r2SCAN+U gives Cu2Te2O5Br2 (P-4, tetragonal) a volume of the unit cell of 399.3 Å³, a number of formula units Z of 2 and a volume per atom of 18.15 Å³. r2SCAN+U+rVV10 gives the potassium nickel chloride K2NiCl5 (P4/mmm, tetragonal) a unit-cell volume (Z = 1) of 211.0 Å³. MACE-MPA-0 (machine-learned potential) predicts that the cadmium strontium scandium oxide CdSrSc4O8 (P-31m, trigonal) has a unit cell volume (Z = 1) of 242.2 Å³. rSCAN gives the iron telluride FeTe (P63/mmc, hexagonal) a cell volume V (4 atoms) of 79.38 Å³.